Computed values

Formula & Symmetry & Case & measured & Theory & Remark & E_f [eV/atom] \\
\hline
rhombohedral CsN5Zr4 & R-3m & - & - & r2SCAN+rVV10 & - & -1.7 \\
orthorhombic CrF2 & Pbam & - & CrF2 (P21/c): formation enthalpy = -778 kJ/mol, or -2.688 eV/atom (298 K) & r2SCANh & - & -2.8 \\
alpha-O3U & P-3m1 & - & O3U (phase not stated): formation enthalpy = -1218 kJ/mol (298 K) & r²SCAN & - & -3.2 \\
tetragonal AgAuI2 & I4/mcm & - & - & LDA & doubtful: it includes the strain energy of another functional's geometry & 0.0 \\
hexagonal AsAuEu & P63/mmc & - & - & r²SCAN & - & -1.1 \\
hexagonal AuPbSb & P63mc & - & - & r2SCAN+rVV10 & - & -0.1 \\
GaBr2O4(ClO2) & C2 & - & - & r²SCAN & - & -0.2 \\
orthorhombic B4TaW3 & Pmm2 & - & - & r²SCAN & - & -0.5 \\
hexagonal BeHfPt & P63/mmc & - & - & r²SCAN & - & -0.8 \\
CuAuI2 & Cmme & - & - & r2SCAN+D3 & - & -0.1 \\
monoclinic B4Ir5La & P2/m & - & - & GGA-PBE & - & -0.3 \\
monoclinic As2ReRhTe2 & P21 & - & - & r2SCAN+rVV10 & - & -0.3 \\
tetragonal HV2 & I41/amd & - & - & r²SCAN & - & -0.2 \\
rhombohedral N2NbTi & R3m & - & - & PET-MAD-S 1.6 (machine-learned potential) & - & -1.3 \\
cubic IrLiMg2 & Fm-3m & - & - & LDA & - & -0.3 \\
orthorhombic MnO3Zn2 & Cmc21 & - & - & r²SCAN & - & -1.7 \\
rhombohedral AsP3 & R3 & - & - & r²SCAN & - & 0.1 \\
rhombohedral Ba4O12Os2TiZn & R-3m & - & - & r2SCAN+U & - & -2.5 \\
orthorhombic I2Pb & Pnnm & - & I2Pb (P-3m1): formation enthalpy = -175.48 kJ/mol (298 K) & r2SCAN+rVV10 & - & -0.7 \\
rhombohedral AlB6Sb7 & R3 & - & - & SevenNet-l3i5 (machine-learned potential) & - & 0.3 \\
SrNi2Si4 & I4/mmm & - & - & r²SCAN & - & -0.3 \\
monoclinic FeMn3Th2 & C2 & - & - & r²SCAN & - & 0.0 \\
monoclinic LiLu4RhSi4 & P21/m & - & - & GGA-PBE & - & -0.8 \\
orthorhombic B8Ir3Ta6Y2 & Immm & non-spin-polarized & - & GGA-PBE & - & -0.7 \\
tetragonal Ag5CdPd2 & I4/mmm & - & - & GGA-PBE & - & -0.1 \\
hexagonal Bi2FeGd6 & P-62m & - & - & r2SCAN+rVV10 & - & -0.6 \\
LiPtBe2 & Fm-3m & - & - & GGA-PBE & - & -0.5 \\
Heusler TiRu2Al & Fm-3m & - & - & optB88-vdW & - & -0.8 \\
monoclinic Cr2NiS4 & C2/m & - & - & r²SCAN & - & -0.9 \\
rhombohedral Al2S3 & R-3c & - & Al2S3 (P61): formation enthalpy = -724 kJ/mol, or -1.501 eV/atom (single crystal, 298 K) & GGA-PBE & - & -1.0 \\
tetragonal As2B2GaSb & I-4m2 & - & - & LDA & - & 0.1 \\
MgCu2S2 & I4/mmm & - & - & PET-OMat-S (machine-learned potential) & - & -0.4 \\